Simulation summary

Hf11TiN16 (Pm)
functional: PBEsol
conventional cell volume: 327.9 Å³
number of formula units Z: 1

MnHfSi (Cmcm)
functional: MACE-MPA-0 (machine-learned potential)
conventional cell volume (12 atoms): 181.2 Å³

MnCo (Pm-3m)
functional: MEAM (force field)
conventional cell volume (Z = 1): 22.77 Å³

Co3Al (P-6m2)
functional: EAM (force field)
conventional cell volume (Z = 1): 43.49 Å³
volume per atom: 10.87 Å³

ordered CdBr0.75Cl1.25 (Pm)
functional: PET-OMAD-S+D3(BJ) (machine-learned potential)
conventional cell volume: 296.3 Å³
number of atoms in the cell: 12

Mn6Sn2CN (P4/mmm)
functional: r2SCAN
conventional cell volume (Z = 1): 138.8 Å³
volume per atom: 13.88 Å³

LiZnPO4 (Cc)
functional: r2SCANh
conventional cell volume: 2661 Å³
number of formula units Z: 32
volume per atom: 11.88 Å³

Fr2NaLuCl6 (Fm-3m)
functional: r2SCAN+rVV10
conventional cell volume (40 atoms): 1197 Å³